Computed values

MgAu5 (space group P-62m) was studied in DFT (r2SCAN), where its interband ε2 (0.5 eV) equals 114, its interband ε2 (0.75 eV) equals 37, its interband ε2 (1 eV) equals 22, its interband ε2 (1.25 eV) equals 19, its interband ε2 (1.5 eV) equals 16 and its interband ε2 (2 eV) equals 5.9.

Within DFT (r2SCAN), HfTi2Zn (space group P4/mmm) is found to have an interband ε2 (3 eV) of 16 and an interband ε2 (5 eV) of 6.8.

Within r²SCAN+rVV10, the lanthanum iridium platinum selenide La4IrPtSe2 (space group P2/m) is found to have an interband ε2 (0.5 eV) of 23, an interband ε2 (0.75 eV) of 17, an interband ε2 (1 eV) of 12, an interband ε2 (1.25 eV) of 7.1, an interband ε2 (1.5 eV) of 7.6 and an interband ε2 (2 eV) of 3.6.

Within DFT (r2SCAN), La2NiGa2 intermetallic (space group C2/m) is found to have an interband ε2 (0.5 eV) of 66, an interband ε2 (0.75 eV) of 50, an interband ε2 (1 eV) of 36, an interband ε2 (1.25 eV) of 27, an interband ε2 (1.5 eV) of 22 and an interband ε2 (2 eV) of 16.

the copper gold antimonide CuAuSb (space group F-43m) was studied in DFT (r2SCAN), where its interband ε2 (3 eV) equals 8.1 and its interband ε2 (5 eV) equals 4.5.

Within DFT (r2SCAN), MgAuIn2 intermetallic (space group Cmcm) is found to have an interband ε2 (3 eV) of 11 and an interband ε2 (5 eV) of 2.4.

Within DFT (r2SCAN), Sc2AuZn3 intermetallic (space group Fmmm) is found to have an interband ε2 (0.5 eV) of 58, an interband ε2 (0.75 eV) of 41, an interband ε2 (1 eV) of 31, an interband ε2 (1.25 eV) of 20, an interband ε2 (1.5 eV) of 18 and an interband ε2 (2 eV) of 13.

Within DFT (r2SCAN), the calcium palladium copper antimonide Ca2Pd3CuSb4 (space group P-4m2) is found to have an interband ε2 (3 eV) of 10 and an interband ε2 (5 eV) of 7.8.

Y2Ag5 intermetallic (space group Ibam) was studied in DFT (r2SCAN), where its interband ε2 (0.5 eV) equals 86, its interband ε2 (0.75 eV) equals 52, its interband ε2 (1 eV) equals 40, its interband ε2 (1.25 eV) equals 25, its interband ε2 (1.5 eV) equals 17 and its interband ε2 (2 eV) equals 10.

La2Ni3AgGa4 intermetallic (space group P-4m2) was studied in DFT (r2SCAN), where its interband ε2 (0.5 eV) equals 95, its interband ε2 (0.75 eV) equals 53, its interband ε2 (1 eV) equals 31, its interband ε2 (1.25 eV) equals 21, its interband ε2 (1.5 eV) equals 18 and its interband ε2 (2 eV) equals 14.

Sr3Al11 intermetallic (space group Immm) was studied in DFT (r2SCAN), where its interband ε2 (0.5 eV) equals 80, its interband ε2 (0.75 eV) equals 57, its interband ε2 (1 eV) equals 36, its interband ε2 (1.25 eV) equals 32, its interband ε2 (1.5 eV) equals 28 and its interband ε2 (2 eV) equals 28.

LaScNi2 intermetallic (space group Amm2) was studied in DFT (r2SCAN), where its interband ε2 (0.5 eV) equals 58, its interband ε2 (0.75 eV) equals 42, its interband ε2 (1 eV) equals 33, its interband ε2 (1.25 eV) equals 26, its interband ε2 (1.5 eV) equals 19 and its interband ε2 (2 eV) equals 20.

Within DFT (r2SCAN), the palladium zinc silicide Pd6Zn2Si (space group P-62m) is found to have an interband ε2 (3 eV) of 7.9 and an interband ε2 (5 eV) of 5.1.

TiW intermetallic (space group P21/m) was studied in DFT (r2SCAN), where its interband ε2 (0.5 eV) equals 127, its interband ε2 (0.75 eV) equals 75, its interband ε2 (1 eV) equals 42, its interband ε2 (1.25 eV) equals 27, its interband ε2 (1.5 eV) equals 21 and its interband ε2 (2 eV) equals 18.

the praseodymium nickel phosphide PrNiP (space group P63/mmc) was studied in DFT (r2SCAN), where its interband ε2 (0.5 eV) equals 23, its interband ε2 (0.75 eV) equals 21, its interband ε2 (1 eV) equals 22, its interband ε2 (1.25 eV) equals 22, its interband ε2 (1.5 eV) equals 14 and its interband ε2 (2 eV) equals 10.

Within DFT (r2SCAN), Ca2Ir4PtB4 (space group Fmmm) is found to have an interband ε2 (0.5 eV) of 9.5, an interband ε2 (0.75 eV) of 14, an interband ε2 (1 eV) of 21, an interband ε2 (1.25 eV) of 23, an interband ε2 (1.5 eV) of 28 and an interband ε2 (2 eV) of 21.

SrAg3In4 intermetallic (space group P4/mmm) was studied in DFT (r2SCAN), where its interband ε2 (0.5 eV) equals 61, its interband ε2 (0.75 eV) equals 49, its interband ε2 (1 eV) equals 45, its interband ε2 (1.25 eV) equals 29, its interband ε2 (1.5 eV) equals 22 and its interband ε2 (2 eV) equals 12.

Within DFT (r2SCAN), Ca3Cu8Zn intermetallic (space group R3m) is found to have an interband ε2 (3 eV) of 8.3 and an interband ε2 (5 eV) of 5.0.

Within DFT (r2SCAN), YMgGa3 (space group I-4m2) is found to have an interband ε2 (0.5 eV) of 64, an interband ε2 (0.75 eV) of 47, an interband ε2 (1 eV) of 30, an interband ε2 (1.25 eV) of 24, an interband ε2 (1.5 eV) of 26 and an interband ε2 (2 eV) of 26.

Within DFT (r2SCAN), Y2RhIr (space group P4/mmm) is found to have an interband ε2 (0.5 eV) of 115, an interband ε2 (0.75 eV) of 70, an interband ε2 (1 eV) of 42, an interband ε2 (1.25 eV) of 26, an interband ε2 (1.5 eV) of 18 and an interband ε2 (2 eV) of 9.4.

ScZrRuRh intermetallic (space group P4mm) was studied in DFT (r2SCAN), where its interband ε2 (0.5 eV) equals 70, its interband ε2 (0.75 eV) equals 48, its interband ε2 (1 eV) equals 41, its interband ε2 (1.25 eV) equals 35, its interband ε2 (1.5 eV) equals 27 and its interband ε2 (2 eV) equals 16.

Sc6Rh5Ag intermetallic (space group Immm) was studied in DFT (r2SCAN), where its interband ε2 (0.5 eV) equals 123, its interband ε2 (0.75 eV) equals 46, its interband ε2 (1 eV) equals 25, its interband ε2 (1.25 eV) equals 17, its interband ε2 (1.5 eV) equals 13 and its interband ε2 (2 eV) equals 9.4.

Within DFT (r2SCAN), Pd4In3Ga intermetallic (space group R3) is found to have an interband ε2 (3 eV) of 12 and an interband ε2 (5 eV) of 6.3.

HfGa (space group Pbcm) was studied in DFT (r2SCAN), where its interband ε2 (0.5 eV) equals 44, its interband ε2 (0.75 eV) equals 50, its interband ε2 (1 eV) equals 35, its interband ε2 (1.25 eV) equals 33, its interband ε2 (1.5 eV) equals 27 and its interband ε2 (2 eV) equals 21.

Within DFT (r2SCAN), Sc4PtCu3 intermetallic (space group R-3m) is found to have an interband ε2 (0.5 eV) of 108, an interband ε2 (0.75 eV) of 40, an interband ε2 (1 eV) of 18, an interband ε2 (1.25 eV) of 12, an interband ε2 (1.5 eV) of 8.9 and an interband ε2 (2 eV) of 6.7.

TiV2Mo intermetallic (space group P4/mmm) was studied in DFT (r2SCAN), where its interband ε2 (3 eV) equals 22 and its interband ε2 (5 eV) equals 11.

HfTiNi2Cu2Ga2 (space group P-4m2) was studied in DFT (r2SCAN), where its interband ε2 (0.5 eV) equals 10, its interband ε2 (0.75 eV) equals 32, its interband ε2 (1 eV) equals 42, its interband ε2 (1.25 eV) equals 32, its interband ε2 (1.5 eV) equals 23 and its interband ε2 (2 eV) equals 14.

CoPt5Cu4 intermetallic (space group P4/mmm) was studied in DFT (r2SCAN), where its interband ε2 (0.5 eV) equals 91, its interband ε2 (0.75 eV) equals 54, its interband ε2 (1 eV) equals 43, its interband ε2 (1.25 eV) equals 35, its interband ε2 (1.5 eV) equals 27 and its interband ε2 (2 eV) equals 17.

1H-CaAlSi was studied in DFT (r2SCAN), where its interband ε2 (0.5 eV) equals 0.00, its interband ε2 (0.75 eV) equals 0.00, its interband ε2 (1 eV) equals 5.0, its interband ε2 (1.25 eV) equals 22, its interband ε2 (1.5 eV) equals 9.5 and its interband ε2 (2 eV) equals 7.4.

Within DFT (r2SCAN), SrAu5Zn2 intermetallic (space group Immm) is found to have an interband ε2 (0.5 eV) of 81, an interband ε2 (0.75 eV) of 55, an interband ε2 (1 eV) of 44, an interband ε2 (1.25 eV) of 32, an interband ε2 (1.5 eV) of 25 and an interband ε2 (2 eV) of 14.

Within DFT (r2SCAN), SrSc2Pt9 intermetallic (space group R-3m) is found to have an interband ε2 (0.5 eV) of 71, an interband ε2 (0.75 eV) of 53, an interband ε2 (1 eV) of 49, an interband ε2 (1.25 eV) of 48, an interband ε2 (1.5 eV) of 39 and an interband ε2 (2 eV) of 26.

Within DFT (r2SCAN), the strontium platinum indium arsenide Sr2Pt4InAs3 (space group P-4m2) is found to have an interband ε2 (3 eV) of 7.3 and an interband ε2 (5 eV) of 6.2.